Simulation summary

- Hf4InC2As in P-6m2, no. 187: r²SCAN minimum hafnium–carbon bond distance d_min 2.29 angstrom, minimum hafnium–arsenic bond distance d_min 2.72 angstrom, minimum hafnium–indium bond distance d_min 3.13 angstrom
- I41/amd MoB(001) on I41/amd ZrSiO4(110): r²SCAN+rVV10 with HSE06 band edges (remark: this method failed a lab check: a barrier's change between two metals on one substrate) electron injection barrier 1.88 eV, hole injection barrier 4.61 eV
- Ca2NiPtO6 in P2_1/c, no. 14: r²SCAN+U 46 component of the elastic stiffness tensor in Voigt notation 3.1 GPa
- Ba3InSn8 in P3m1: r²SCAN ε_2 at 3 eV excluding the intraband (Drude) term 11, ε_2 at 5 eV excluding the intraband (Drude) term 3.8
- Sc6Se2S3 in C2/m: GGA-PBEsol theoretical density 4.13 g/cm³, decomposition energy ΔE_d (compound minus competing phases) 46 meV per atom, Fermi-level density of states 0.46 per eV per atom
- FrKMnF5 in Pmmm, +1.8% shear strain between [001] and [100]: GGA-PBEsol highest spin magnetic moment among all atomic sites 3.279 μ_B, strain energy 0.272 meV per atom, tangential stress 0.246 GPa
- Cr2SnGeO8 in C2/m: r²SCAN+U electron effective mass m_n* (density of states) 1.8 m_e, 300 K effective density of conduction-band states N_C 5.8e+19 cm^-3, energy offset of the next same-spin conduction band 0.44 eV, energy separation to the opposite-spin conduction band minimum 2.03 eV, effective mass (holes) 0.97 m_e, valence band DOS mass 1.1 m_e
- RhPd14In in Amm2, no. 38: r²SCAN + spin-orbit coupling spin part of the magnetisation 0.26 T
- Bi2Cr3O8 in P63mc: r²SCAN+U 11 component of the elastic stiffness tensor in Voigt notation 198 GPa, 12 component of the elastic stiffness tensor in Voigt notation 76.4 GPa, 13 component of the elastic stiffness tensor in Voigt notation 26.2 GPa, 33 component of the elastic stiffness tensor in Voigt notation 38.6 GPa, 44 component of the elastic stiffness tensor in Voigt notation 14.3 GPa
- Na4Ca2SnAs4 in Cc, no. 9: r²SCAN+rVV10 calculated lowest direct bandgap 0.79 eV, calculated E_g (with SOC) 0.76 eV
- Lu2CuO4 in I4/mmm, no. 139: r²SCAN E_above_hull 78 meV per atom, cohesive energy (E_coh) 6.32 eV atom⁻¹, theoretical density 9.67 g/cm³
- La2Si2Te in R-3m, no. 166: HSE lowest zone-centre optic mode frequency (negative when imaginary) 97.98 1/cm
- MnN in P4/mmm, no. 123: r²SCAN theoretical density 6.10 g/cm³, decomposition energy ΔE_d (compound minus competing phases) 22 meV per atom, cohesive energy (E_coh) 4.57 eV atom⁻¹, Fermi-level density of states 0.29 per eV per atom
- Hg2CdS3 in Cc, no. 9: G0W0 from r²SCAN (with r²SCAN's spin-orbit coupling added) calculated direct bandgap E_g,dir (G0W0 with SOC) 0.80 eV, calculated offset of the smallest direct gap above the band gap in G0W0 with SOC 0.00 eV
- Sc2RhAu6 in C2/m, no. 12: r²SCAN g(E_F) 0.32 per eV per atom
- NbIr in Pmma, no. 51, substitutional Zr on the Nb site (Zr_Nb) (site 1 of 2), substitution level 1/12: r²SCAN lattice parameter a 13.77 angstrom, unit cell dimension b 2.875 angstrom, cell parameter along the c axis 4.853 angstrom, ⟨d_NN⟩ (dopant site, 12-fold coordination) 2.860 angstrom, ΔV/V (per-atom volumes) 0.902 %
- La2Rh2SiGeN2 in Imma, no. 74: GGA-PBEsol DOS near E_F (about ±0.4 eV) 0.370 states/eV per atom
- Cu2FeSiSe4 in I-42m, no. 121: r²SCAN paramagnetic Curie–Weiss temperature -81 K
- HP2-SiS2 in P2_1/c, no. 14, substitutional F on the S site (F_S), 4e (0.41, 0.14, 0.58): r²SCAN with HSE06 band edges number of unpaired electrons per defect of charge +1 0.00, number of unpaired electrons per defect of charge 0 1, number of unpaired electrons per defect of charge -1 0.00
- Hf3NbMo2N6 in R3, W substituting for Hf (site 3 of 3), 1 in 12: r²SCAN lattice parameter a 5.137 angstrom, cell parameter along the c axis 17.34 angstrom, ⟨d_NN⟩ (dopant site, 6-fold coordination) 2.211 angstrom, ΔV/V (per-atom volumes) -0.763 %
- WMo2Se4S2 in P3m1, holes: HSE06 + spin-orbit coupling thermopower at room temperature for a doping level of 1e+18 cm⁻³ 502 μV K⁻¹, thermopower at room temperature for a doping level of 1e+19 cm⁻³ 310 μV K⁻¹, thermopower at room temperature for a doping level of 1e+20 cm⁻³ 151 μV K⁻¹, thermopower at room temperature for a doping level of 1e+21 cm⁻³ 41 μV K⁻¹
- Fe3Te4 in R-3, no. 148: r²SCAN + spin-orbit coupling magnetocrystalline anisotropy constant 0.20 MJ/m³, magnetic anisotropy energy (MAE) 0.068 meV per magnetic atom, magnetic hardness parameter κ 0.98, theoretical limit of the magnetic energy product (BH)_max 52 kJ/m³, spin part of the magnetisation 0.51 T
- Zn3MoN4 in Pmn2_1, no. 31: Boltzmann equation in r²SCAN coherence fraction κ_C/(κ_P + κ_C) at room temperature from r2SCAN BTE calculations 0.84 %, lattice thermal conductivity anisotropy ratio κ_max/κ_min at room temperature (BTE, r2SCAN) 1.22, minimum over directions of the r2SCAN lattice thermal conductivity (LTC) at room temperature 28.9 W m-1 K-1, mean relative phonon linewidth at room temperature (BTE, r2SCAN) 1.08 %, lattice thermal conductivity (κ_xx + κ_yy + κ_zz)/3 at room temperature (r2SCAN, BTE) 31.42 W m-1 K-1
- Rb2CuPu3O12 in P-1, no. 2: r²SCAN hole eff. mass (11° from bc-plane normal) 2.4 m_e, hole effective mass at 18° from the normal to the ab plane 12 m_e, effective hole mass along a direction 12 degrees from the crystallographic b axis 14 m_e